## Li2ScGaSe4 in I-4
PBEsol results
volume of the conventional unit cell: 391.4 Å³
number of formula units Z: 2
volume per atom: 24.46 Å³

## Sr<sub>3</sub>HoRhO<sub>6</sub> in No. 167
r2SCAN results
volume of the conventional unit cell (hexagonal axes, Z = 6): 933.2 Å³

## Ti<sub>2</sub>GaN MAX phase
r2SCAN results
volume of the conventional unit cell (8 atoms): 103.1 Å³

## Ba<sub>16</sub>LaCu<sub>7</sub>PaTe<sub>7</sub>O<sub>48</sub> in No. 65
r²SCAN+U results
volume of the conventional unit cell (Z = 2): 2285 Å³
volume per atom: 14.28 Å³

## Cu<sub>3</sub>O<sub>2</sub>(O<sub>2</sub>) in No. 2
r²SCAN+U results
volume of the conventional unit cell: 70.70 Å³
number of atoms in the cell: 7

## C16H12F2N2O2 in P-1
r²SCAN+rVV10 results
volume of the conventional unit cell: 665.0 Å³
number of atoms in the cell: 68
volume per atom: 9.780 Å³

## Pt<sub>2</sub>BiSn in No. 187
r2SCAN results
volume of the conventional unit cell: 86.45 Å³
number of formula units Z: 1

## PtCu<sub>2</sub>Al<sub>4</sub> in No. 65
r2SCAN results
volume of the conventional unit cell: 203.7 Å³
number of atoms in the cell: 14